KNaGdNbO5 (P4/nmm) by r²SCAN => principal EFG component V$_{zz}$ at the K site 2.14 ×10²¹ V/m², K quadrupolar asymmetry parameter η$_{Q}$ 0.00, magnitude of e²qQ/h at the K site 3.12 MHz, K NQR frequency ν$_{NQR}$ (highest line) 1.56 MHz, principal EFG component V$_{zz}$ at the Na site 0.76 ×10²¹ V/m², Na quadrupolar asymmetry parameter η$_{Q}$ 0.00
AgAuS (Ima2), P1 order with 50% unlike pairs by PET-OMat-S+D3(BJ) (machine-learned potential) => θ$_{D}$^el 139.7 K
monoclinic Na$_{4}$InNp$_{3}$N$_{8}$ (C2/m, No. 12) by r²SCAN => D(E$_{F}$) with spin-orbit interaction 0.06 per eV per atom
CaPd2P (Cmcm) by r²SCAN => bare plasma frequency ω$_{pl}$ 3.97 eV, Fermi-surface rms average of v$_{F}$ 5.38 ×10⁵ m/s, resistivity–mean free path product (ρλ) 17.6 ×10⁻¹⁶ Ω m², ω$_{p}$,min 3.41 eV, maximum plasma frequency 4.45 eV, best-axis ρλ 15.4 ×10⁻¹⁶ Ω m²
monoclinic Ba$_{3}$Pd$_{2}$Sb$_{4}$(010) (C2/m, No. 12), outermost layer Ba$_{3}$Pd$_{2}$Sb$_{4}$, subsurface Ba$_{3}$Pd$_{2}$Sb$_{4}$ by r2SCAN+rVV10 => direction-averaged surface stress (tensile positive) 0.1 N/m
tantalum disilicide/AlGaN$_{2}$ (0001) Schottky contact by r2SCAN with HSE06 band edges (remark: this method failed its lab check) => Schottky barrier height for electrons 1.36 eV, Schottky barrier height for holes 2.83 eV
trigonal Nd$_{2}$O$_{2}$S (P$\bar{3}$m1, No. 164) by r²SCAN (remark: 4f levels left out) => E_above_hull 0.0 meV atom⁻¹, crystal density 6.27 g cm⁻³ [experiment: density = 6.47 g/cm³ (X-ray)]
triclinic C$_{12}$H$_{8}$MnN$_{10}$ (P$\bar{1}$, No. 2) by r2SCAN+rVV10 => principal EFG component V$_{zz}$ at the Mn site -1.43 ×10²¹ V/m², Mn quadrupolar asymmetry parameter η$_{Q}$ 0.88, magnitude of e²qQ/h at the Mn site 11.4 MHz, Mn NQR frequency ν$_{NQR}$ (highest line) 3.08 MHz
CsNaRu2O8 (C2/m) by r²SCAN => volume per atom 19.2 Å³ per atom
monoclinic Ta$_{3}$Nb$_{2}$W$_{4}$ (C2/m, No. 12) by r²SCAN => real part of the dielectric function at 633 nm -1.7, Im(ε) at 633 nm 22
Rb2NpF6 (Cmcm) by r2SCAN shifted to the HSE06 gap => refractive index in the long-wavelength limit 1.51, electronic contribution to the dielectric constant 2.29, n at 589 nm 1.52, birefringence in the long-wavelength limit 0.030, refractive-index anisotropy at 589 nm 0.032, Abbe number 74
cubic RbNi$_{2}$F$_{6}$ (Fd$\bar{3}$m, No. 227) by r2SCAN+U => principal EFG component V$_{zz}$ at the Ni site -0.32 ×10²¹ V/m², Ni quadrupolar asymmetry parameter η$_{Q}$ 0.02, magnitude of e²qQ/h at the Ni site 1.27 MHz, Ni NQR frequency ν$_{NQR}$ (highest line) 0.634 MHz, principal EFG component V$_{zz}$ at the F site 14.5 ×10²¹ V/m²